DFT results

tetragonal Si in P4₃2₁2 was studied in Tersoff (force field), where its unit cell volume equals 229.6 Å³ and its number of atoms in the cell equals 12.
Within DFT (PBEsol), ScAuSn in P-62m is found to have a unit cell volume of 185.8 Å³, a number of formula units Z of 3 and a volume per atom of 20.65 Å³.
Within DFT (PBEsol), CdCS3 in R-3c is found to have a unit-cell volume (hexagonal axes) of 587.6 Å³, a number of atoms in the cell of 30 and a volume per atom of 19.59 Å³.
tetragonal Rb₂Mg₂SbBi in P4mm was studied in HSE06 hybrid DFT, where its volume of the conventional unit cell (Z = 1) equals 210.5 Å³.
Within rSCAN, β-CsSiH₃ is found to have a cell volume V of 211.5 Å³ and a number of atoms in the cell of 10.
Within r2SCAN meta-GGA, Cs3Rb2CuSbP in R3m is found to have a unit cell volume (hexagonal axes) of 931.0 Å³ and a number of atoms in the cell of 24.
Within DFT (PBE), orthorhombic CsBaPt₂ in Pmmn is found to have a unit cell volume (8 atoms) of 272.8 Å³.
Within DFT (PBE), tetragonal Sr₃SnTi₂O₉ in P4/mmm is found to have a unit cell volume of 191.7 Å³ and a number of atoms in the cell of 15.
Within DFT (PBEsol), orthorhombic PbSi₅ in Fmm2 is found to have a conventional cell volume of 1153 Å³ and a number of formula units Z of 8.
orthorhombic FePd in Pmma was studied in DFT-LDA, where its unit cell volume (4 atoms) equals 50.94 Å³ and its volume per atom equals 12.74 Å³.
cubic Cu₂NiSn in F4̄3m was studied in DFT (PBE), where its volume of the unit cell (Z = 4) equals 224.9 Å³ and its volume per atom equals 14.06 Å³.
tetragonal In₂Se₂S in I4₁md was studied in HSEsol, where its unit cell volume (20 atoms) equals 659.6 Å³ and its volume per atom equals 32.98 Å³.
Within r2SCAN meta-GGA, orthorhombic FeNiB in Fmmm is found to have a volume of the unit cell of 212.8 Å³ and a number of atoms in the cell of 24.
Within r2SCAN meta-GGA, hexagonal Ti₄AlPN₂ in P6̄m2 is found to have a cell volume of 101.2 Å³, a number of formula units Z of 1 and a volume per atom of 12.65 Å³.
tetragonal PbTm₂Se₄ in I4̄2d was studied in r²SCAN+rVV10, where its unit cell volume equals 679.0 Å³ and its number of atoms in the cell equals 28.
Within DFT (PBEsol), TiNbRu4 in F-43m is found to have a unit cell volume of 359.7 Å³, a number of formula units Z of 4 and a volume per atom of 14.99 Å³.
Re3S4Se2 in P3m1 was studied in rev-vdW-DF2, where its cell volume equals 167.3 Å³ and its number of atoms in the cell equals 9.
tetragonal HfTiNbSn in P4mm was studied in r²SCAN+SOC, where its unit cell volume (4 atoms) equals 77.92 Å³.
Within DFT (PBEsol), ZrNbVW in F-43m is found to have a unit-cell volume (Z = 4) of 266.4 Å³ and a volume per atom of 16.65 Å³.
monoclinic ZrSn₃Se₈ in Cm was studied in rev-vdW-DF2, where its conventional cell volume (Z = 2) equals 628.5 Å³.
cubic Nb₃Co₃Sb₄ in I4̄3d was studied in r2SCAN meta-GGA, where its unit cell volume equals 692.8 Å³ and its number of atoms in the cell equals 40.
LiTiSi2O6 in C2/c was studied in r2SCAN meta-GGA, where its conventional cell volume equals 425.2 Å³ and its number of formula units Z equals 4.
tetragonal CuInSnTe₄ in I4̄ was studied in r²SCAN+rVV10, where its unit-cell volume (Z = 2) equals 454.9 Å³.
Within DFT (PBEsol), VO2 in Pnma is found to have a unit-cell volume of 187.0 Å³, a number of atoms in the cell of 12 and a volume per atom of 15.58 Å³.